{"formula": "Se₄TeZn₅", "sg": "R3m", "case": "n-type carriers", "xc": "HSE06 + spin-orbit coupling", "Seebeck coefficient α for a doping density of 1e+18/cm³ at room temperature [μV/K]": -239, "Seebeck coefficient α for a doping density of 1e+19/cm³ at room temperature [μV/K]": -85, "Seebeck coefficient α for a doping density of 1e+20/cm³ at room temperature [μV/K]": -23}
{"formula": "B₉MgN", "sg": "R3̄m", "case": "n-type carriers", "xc": "HSE06 + spin-orbit coupling", "Seebeck coefficient α for a doping density of 1e+18/cm³ at room temperature [μV/K]": -481, "Seebeck coefficient α for a doping density of 1e+19/cm³ at room temperature [μV/K]": -286, "Seebeck coefficient α for a doping density of 1e+20/cm³ at room temperature [μV/K]": -116, "Seebeck coefficient α for a doping density of 1e+21/cm³ at room temperature [μV/K]": -44}
{"formula": "ScAgGe (scandium silver germanide)", "sg": "P6̄2m", "case": "holes", "xc": "HSE06 + spin-orbit coupling", "Seebeck coefficient α for a doping density of 1e+18/cm³ at room temperature [μV/K]": -22, "Seebeck coefficient α for a doping density of 1e+19/cm³ at room temperature [μV/K]": -21, "Seebeck coefficient α for a doping density of 1e+20/cm³ at room temperature [μV/K]": -16, "Seebeck coefficient α for a doping density of 1e+21/cm³ at room temperature [μV/K]": 28}
{"formula": "Ag₂AlBO₄", "sg": "I4̄", "case": "n-type carriers", "xc": "HSE06 + spin-orbit coupling", "Seebeck coefficient α for a doping density of 1e+18/cm³ at room temperature [μV/K]": -378, "Seebeck coefficient α for a doping density of 1e+19/cm³ at room temperature [μV/K]": -190, "Seebeck coefficient α for a doping density of 1e+20/cm³ at room temperature [μV/K]": -57}